AgBO₂ (Cc, #9)
functional: r²SCAN + SOC
undoped conductivity σ divided by scattering time τ at 900 K: 0.00020 ×10¹⁸ per Ω m s